Computed values

crystal, space group, method, result
VAlFe2O6, "Pna21, orthorhombic", r2SCAN+U, formation enthalpy -2.31 eV atom⁻¹
V2SnO7, "Pa-3, cubic", DFT (r2SCAN), electron DOS effective mass 4.2 m₀; effective density of states in the conduction band at 300 K 2.2e+20 cm⁻³; gap to the next-higher conduction band 0.00 eV; valence-band hole effective mass 4.5 m₀; m_h* (DOS) 8.4 m₀; VB effective density of states at 300 K 6.1e+20 cm⁻³